Simulation summary

[r²SCAN] monoclinic SiP2O7 (P21/c): strongest infrared line wavenumber = 1022 cm-1, absolute infrared intensity of the most intense band = 1273 km/mol, combined IR intensity of all vibrational modes = 9576 km/mol, wavenumber of the highest-lying longitudinal polar phonon = 1318 cm-1
[r2SCAN and HSE06] Cu2La2SrO6 (I4/mmm): strongest infrared line wavenumber = 614 cm-1, absolute infrared intensity of the most intense band = 1837 km/mol, combined IR intensity of all vibrational modes = 7924 km/mol, wavenumber of the highest-lying longitudinal polar phonon = 683 cm-1
[r2SCAN+rVV10 and r2SCAN] β-Cu2HgI4 (I-42m): strongest infrared line wavenumber = 115 cm-1, absolute infrared intensity of the most intense band = 180 km/mol, combined IR intensity of all vibrational modes = 351 km/mol, wavenumber of the highest-lying longitudinal polar phonon = 142 cm-1
[r2SCAN+rVV10 and r2SCAN] TbTlSe2 (R-3m): strongest infrared line wavenumber = 126 cm-1, absolute infrared intensity of the most intense band = 667 km/mol, combined IR intensity of all vibrational modes = 1007 km/mol, wavenumber of the highest-lying longitudinal polar phonon = 199 cm-1
[r2SCAN+rVV10 and r2SCAN] indium monoiodide (InI) (Cmcm): strongest infrared line wavenumber = 58 cm-1, absolute infrared intensity of the most intense band = 113 km/mol, combined IR intensity of all vibrational modes = 331 km/mol, wavenumber of the highest-lying longitudinal polar phonon = 111 cm-1
[r²SCAN] verneite (Al2Ca3Na2F14): strongest infrared line wavenumber = 608 cm-1, absolute infrared intensity of the most intense band = 1562 km/mol, combined IR intensity of all vibrational modes = 5630 km/mol, wavenumber of the highest-lying longitudinal polar phonon = 685 cm-1
[r²SCAN] MgNa4Si2Se6 (C2): strongest infrared line wavenumber = 405 cm-1, absolute infrared intensity of the most intense band = 484 km/mol, combined IR intensity of all vibrational modes = 2964 km/mol, wavenumber of the highest-lying longitudinal polar phonon = 532 cm-1
[r2SCAN+rVV10 and HSE06] MnSrBaSe3 (Pnma): strongest infrared line wavenumber = 125 cm-1, absolute infrared intensity of the most intense band = 201 km/mol, combined IR intensity of all vibrational modes = 1092 km/mol, wavenumber of the highest-lying longitudinal polar phonon = 251 cm-1